Simulation summary

When BeCN$_{2}$ [R$\bar{3}$c, #167] is calculated with r²SCAN, the cell volume (hexagonal axes) is 709.2 Å³ and the number of atoms in the cell is 72. We ran r²SCAN on HgPbP$_{2}$Se$_{6}$ [Pc, #7] and found that its cell volume V is 530.0 Å³ and its number of formula units Z is 2. We ran r²SCAN on Ni$_{5}$CoGeTe$_{2}$ [I4mm, #107] and found that its cell volume is 268.9 Å³, its number of atoms in the cell is 18 and its volume per atom is 14.94 Å³. We ran MACE-MPA-0 (machine-learned potential) on Ga$_{3}$P$_{2}$As [Imm2, #44] and found that its unit cell volume is 260.9 Å³, its number of formula units Z is 2 and its volume per atom is 21.74 Å³. We ran SevenNet-l3i5+D3(BJ) (machine-learned potential) on ordered MgSi$_{0.5}$Ge$_{0.5}$N$_{2}$ [Pc, #7] and found that its unit cell volume is 179.2 Å³ and its number of atoms in the cell is 16. When WTa$_{3}$Se$_{8}$ [R$\bar{3}$m, #166] is calculated with rev-vdW-DF2, the unit-cell volume (hexagonal axes, Z = 3) is 783.0 Å³. When PX-phase TiPbO$_{3}$ is calculated with r²SCAN, the cell volume V is 588.4 Å³, the number of formula units Z is 8 and the volume per atom is 14.71 Å³. We ran r2SCAN+D3(BJ)-ATM on rock-salt ScN [Fm-3m] and found that its cell volume V (Z = 4) is 90.32 Å³.